Simulation summary

We ran DFT-HSE06 on V₂SiO₅ [I4₁/amd] and found that its Λ_50 at 300 K (phonon BTE, HSE06) is 21.1 nm and its 4-phonon scattering normalised by total scattering for heat-transporting modes at 300 K (phonon Boltzmann equation, HSE06 hybrid DFT) is 5.6 %.